Y2AlGe3 in Pnma; r²SCAN; magnetic moment 0.00 μB per formula unit